formula & space group & theory & remark & result \\
\hline
C15 TaCo2 & Fd-3m & DFT-PBEsol & - & magnetic moment per formula unit 0.56 μB \\
ZrSCl & I$\bar{4}$m2, tetragonal & DFT-r2SCAN & - & magnetic moment 0.00 μB per formula unit \\
La$_{2}$Fe$_{2}$GaGe$_{2}$Si & P1, triclinic & DFT-r2SCAN & - & net magnetisation 0.00 μB per formula unit \\
Ag7TaS6 & Pc & DFT-r2SCAN & - & magnetic moment 0.00 μB/formula unit \\
AuSc2GaO5 & P-6m2 & DFT-r2SCAN & - & magnetic moment 0.00 μB per formula unit \\
U$_{2}$TiC$_{2}$ & I4/mmm, tetragonal & DFT-r2SCAN & - & total spin moment per formula unit 0.00 μB \\
Rh$_{3}$Co$_{13}$ & Cmm2, orthorhombic & DFT-PBEsol & another spin order may be lower & total magnetic moment 22.19 μB/formula unit \\
SrCo$_{2}$Ge$_{2}$O$_{7}$ & Pmn2$_{1}$, orthorhombic & DFT-r2SCAN & - & magnetic moment 0.00 μB per formula unit \\
SeO3 & R-3c & DFT-r2SCAN & - & total magnetic moment 0.00 μB per formula unit \\
FeCoPtNi & P4mm, tetragonal & DFT-PBE & another spin order may be lower & magnetic moment per formula unit 5.62 μB \\
Mg$_{13}$Ni$_{10}$O$_{24}$ & P$\bar{1}$, triclinic & r2SCAN+U & the magnetic order is undecided & net moment per formula unit 10.00 μB \\
YZrNi2 & Amm2 & DFT-r2SCAN & - & magnetic moment 0.00 μB per formula unit \\
Mn$_{2}$Co$_{3}$Si & P6$_{3}$/mmc, hexagonal & rMS-RPBEl & - & total magnetic moment 11.88 μB per formula unit \\
RbFe$_{3}$F$_{10}$ & I$\bar{4}$2m, tetragonal & PBE+U & - & total spin moment 0.00 μB/formula unit \\
Ga$_{2}$Al$_{3}$BiSb$_{3}$As & P1, triclinic & DFT-r2SCAN & - & net moment 0.00 μB/formula unit \\
LiCuNb$_{2}$S$_{4}$ & R$\bar{3}$m, rhombohedral & DFT-r2SCAN & - & net magnetic moment 0.00 μB/formula unit \\
ScTiO$_{3}$ & R$\bar{3}$, rhombohedral & DFT-r2SCAN & the magnetic order is undecided & magnetic moment 1.0 μB per formula unit \\
KSc$_{4}$O$_{6}$ & P2$_{1}$/m, monoclinic & DFT-r2SCAN & - & net moment 0.00 μB/formula unit \\
Ca2GdO3 & P-3m1 & DFT-r2SCAN & - & net moment 0.00 μB/formula unit \\
TbPdC$_{2}$ & Amm2, orthorhombic & DFT-PBEsol & another spin order may be lower & total magnetic moment per formula unit 5.79 μB \\
K$_{4}$Pa$_{3}$SnO$_{12}$ & Im$\bar{3}$m, cubic & DFT-r2SCAN & - & total magnetic moment per formula unit 1.0 μB \\
KAgSn$_{3}$ & I4mm, tetragonal & r2SCAN+rVV10 & - & magnetic moment 0.00 μB per formula unit \\
Ba2EuSb2 & P-3m1 & WC & another spin order may be lower & net magnetic moment 7.0 μB/formula unit \\
Hf$_{5}$TlB$_{8}$Bi & P3m1, trigonal & DFT-PBEsol & - & total spin moment 0.00 μB/formula unit \\
B$_{3}$ON$_{2}$F & Cm, monoclinic & r2SCAN+rVV10 & - & net magnetic moment 0.00 μB/formula unit \\
titanium oxybromide (TiOBr) & Pmmn, orthorhombic & vdW-DF-cx & - & magnetic moment 0.00 μB per formula unit \\
TaNb$_{2}$O$_{6}$ & P4$_{2}$/mnm, tetragonal & DFT-r2SCAN & - & magnetic moment per formula unit 0.00 μB \\
Li$_{2}$BeGeO$_{4}$ & C222$_{1}$, orthorhombic & r2SCAN+rVV10 & - & total magnetic moment per formula unit 0.00 μB \\
Sr$_{7}$HoAl$_{16}$Si$_{16}$O$_{64}$ & P$\bar{3}$, trigonal & DFT-r2SCAN & 4f moments left out & net magnetic moment 0.00 μB/formula unit \\
strontium hydroxide (Sr(OH)$_{2}$) & Imm2, orthorhombic & r2SCAN+rVV10 & - & net moment per formula unit 0.00 μB \\
spinel FeCo$_{2}$O$_{4}$ & - & DFT-PBE & other calculations of this phase find no net moment & magnetic moment 4.00 μB/formula unit \\
Sn$_{2}$RuTaO$_{6}$ & Fm$\bar{3}$m, cubic & DFT-r2SCAN & another spin order may be lower & magnetic moment 1.0 μB per formula unit \\